Compound & Space group & Functional & Remark & Result \\
\hline
YPdSb & P63mc & DFT (r2SCAN) & - & volume of the unit cell (6 atoms) 135.1 Å³ \\
B2 YZn & Pm-3m & DFT-PBEsol & - & volume of the unit cell 43.61 Å³; number of atoms in the cell 2; volume per atom 21.80 Å³ \\
CuVF7 & P21/m & r²SCAN+U & - & volume of the unit cell (18 atoms) 248.0 Å³ \\
WCr10 & C2/m & hybrid DFT (HSE06) & - & volume of the unit cell (Z = 2) 255.4 Å³ \\
BaTiS3 & R-3c & vdW-DF-C09 & - & volume of the unit cell (hexagonal axes) 655.4 Å³; number of formula units Z 6; volume per atom 21.85 Å³ \\
Ca8La8Mn7Fe8ZrO48 & P1 & hybrid DFT (HSE06) & - & volume of the unit cell (Z = 1) 910.4 Å³ \\
LaCdGa2Al4 & P4/mmm & MACE-MPA-0 (machine-learned potential) & doubtful: it relaxed to a cell whose proportions differ from the given one's by over 8% & volume of the unit cell (Z = 1) 164.2 Å³ \\
Hf3Co3Ge2Si & P-6 & PET-OMat-S (machine-learned potential) & - & volume of the unit cell (Z = 1) 134.8 Å³; volume per atom 14.97 Å³ \\
V4Cu5O12 & C2/c & DFT-PBEsol & doubtful & volume of the unit cell 851.0 Å³; number of formula units Z 4; volume per atom 10.13 Å³ \\
wurtz-stannite Cu2ZnSiS4 & - & hybrid DFT (HSE06) & - & volume of the unit cell (Z = 2) 293.3 Å³ \\
CoTe2 & Pbca & r²SCAN+rVV10 & - & volume of the unit cell (24 atoms) 520.3 Å³ \\
Zr2MoAl & P4/mmm & DFT (r2SCAN) & - & volume of the unit cell 76.36 Å³; number of formula units Z 1; volume per atom 19.09 Å³ \\